DFT results

formula; symmetry; case; theory; unit-cell parameter a [Å]; lattice parameter c [Å]; density ρ [g/cm^3]; ⟨dNN⟩ [Å]; smallest first-neighbour distance of fluorine [Å]; largest F–ligand distance in the first coordination shell [Å]
SrZn2F6; P-31m; uniaxial strain ∥ [1-100]: +1%; DFT (r2SCAN); 5.342; 5.194; 4.330; 2.073; 2.025; 2.034